Computed values

We ran PBEsol on ordered Mg0.5Zn0.5O (space group R3m) (+1.5% uniaxial strain along [11-20]) and found that its modulus of rigidity (Hill average) is 42.04 GPa, its E_VRH is 113.9 GPa, its strain energy is 0.794 meV/atom, its axial stress under uniaxial loading (tensile positive) is 1.656 GPa and its ν_VRH is 0.354.